Simulation summary

When VCo3Al2 [P4/mmm] is calculated with r2SCAN+rVV10, the unit cell volume (Z = 1) is 69.24 Å³.
We ran DFT-r2SCAN on Ba3LaIn4 intermetallic [P4/mmm] and found that its unit cell volume (Z = 1) is 294.6 Å³.
When NiAu intermetallic [Pm-3m] is calculated with DFT-PBEsol, the unit cell volume (Z = 1) is 27.24 Å³ and the volume per atom is 13.62 Å³.
When NiCu2Au intermetallic [P2/m] is calculated with EAM (force field), the unit cell volume (Z = 2) is 104.2 Å³.
When Co3TlInO8 [Cm] is calculated with DFT-HSE06, the unit cell volume is 275.1 Å³, the number of atoms in the cell is 26 and the volume per atom is 10.58 Å³.
We ran DFT-r2SCAN on chalcopyrite lithium gallium telluride and found that its unit cell volume is 481.0 Å³, its number of formula units Z is 4 and its volume per atom is 30.06 Å³.
We ran rMS-RPBEl on SnFe4C2Se [P-6m2] and found that its unit cell volume (8 atoms) is 93.40 Å³.
We ran B3LYP on ilmenite nickel titanate [R-3] and found that its unit cell volume (hexagonal axes, 30 atoms) is 309.3 Å³.
We ran PET-MAD-S 1.6 (machine-learned potential) on the rubidium potassium copper selenide RbK2CuSe2 [I4/mmm] and found that its unit cell volume is 447.8 Å³ and its number of formula units Z is 2.
When CrPt2 intermetallic [Immm] is calculated with DFT-PBEsol (remark: not the ground state; doubtful), the unit cell volume (Z = 2) is 82.41 Å³.
We ran r2SCAN+rVV10 on Na2TbInCl6 [R3] and found that its unit cell volume (hexagonal axes) is 826.8 Å³, its number of formula units Z is 3 and its volume per atom is 27.56 Å³.
We ran DFT-r2SCAN on TaWIrNi5 [Amm2] and found that its unit cell volume (16 atoms) is 197.8 Å³.